{"compound": "tetragonal titanium monotelluride", "space_group": "I41md", "method": "r²SCAN", "principal EFG component V_zz at the Ti site [×10²¹ V/m²]": 0.66, "η_Q(Ti)": 0.46, "magnitude of the Ti quadrupole coupling constant [MHz]": 3.97, "highest nuclear quadrupole resonance frequency of titanium [MHz]": 0.833, "principal EFG component V_zz at the Te site [×10²¹ V/m²]": -2.03, "η_Q(Te)": 0.41}
{"compound": "tetragonal Sr2Pt4In3Sb", "space_group": "P-4m2", "method": "r²SCAN", "density [g/cm^3]": 10.1}
{"compound": "monoclinic Mg3Zr2NbN6", "space_group": "C2/m", "method": "r²SCAN", "minimum niobium–nitrogen bond distance d_min [Å]": 2.15, "minimum zirconium–nitrogen bond distance d_min [Å]": 2.21, "minimum magnesium–nitrogen bond distance d_min [Å]": 2.22}
{"compound": "triclinic Sr2WN3", "space_group": "P-1", "system": "for T = 600 K", "method": "r²SCAN", "κ_L,a [W/mK]": 1.5, "b-axis lattice thermal conductivity [W/mK]": 1.8, "lattice thermal conductivity along the c axis [W/mK]": 1.9}
{"compound": "tetragonal Sr3Ca12Mg", "space_group": "P4/mmm", "method": "r²SCAN", "E_f [eV/atom]": 0.01}
{"compound": "orthorhombic Sc6Rh5Au", "space_group": "Cmmm", "method": "r²SCAN", "Sc 3d PDOS at E_F (states/eV/Sc atom)": 0.38, "Rh 4d PDOS at E_F (states/eV/Rh atom)": 0.43, "Au 5d PDOS at E_F (states/eV/Au atom)": 0.13}
{"compound": "tetragonal ordered HgSn0.5Si0.5P2", "space_group": "I-4", "method": "r²SCAN", "elastic tensor component C11 [GPa]": 108, "elastic tensor component C12 [GPa]": 54.9, "elastic tensor component C13 [GPa]": 59.5, "elastic tensor component C33 [GPa]": 103, "elastic tensor component C44 [GPa]": 50.1, "elastic tensor component C66 [GPa]": 48.8}
{"compound": "cubic VCoNiZn", "space_group": "F-43m", "method": "r²SCAN", "magnetic polarization J [T]": 0.50, "electron spin polarisation at ε_F [%]": 98}
{"compound": "tetragonal Cu2MgSiS4", "space_group": "I-42m", "system": "missing silicon atom (v_Si)", "method": "r²SCAN with HSE06 band edges", "unpaired-electron count n_unp at a net charge of +2": 0.00, "unpaired-electron count n_unp at a net charge of -2": 2, "unpaired-electron count n_unp at a net charge of -3": 1, "unpaired-electron count n_unp at a net charge of -4": 0.00}
{"compound": "tetragonal Cs2SiCl5Br", "space_group": "I4mm", "method": "PBEsol+D3", "calculated minimum vertical band gap [eV]": 2.696}
{"compound": "non-crystalline Al2O3–HfO2–Nb2O5 (56.7 mol% Al2O3, 33.3 mol% HfO2, 10 mol% Nb2O5)", "method": "r²SCAN+rVV10", "remark": "a learned potential made the glass", "specific heat capacity in the harmonic approximation at 500 K [J/(g K)]": 0.623, "specific heat capacity in the harmonic approximation at 600 K [J/(g K)]": 0.653}
{"compound": "cubic Sc12Co6Sb", "space_group": "Im-3", "method": "r²SCAN", "E_f [eV/atom]": -0.29}